wurtzite BeO [P63mc], external pressure of 12 GPa; TASK; harmonic average of the effective mass of holes over crystal directions 1.292 m_0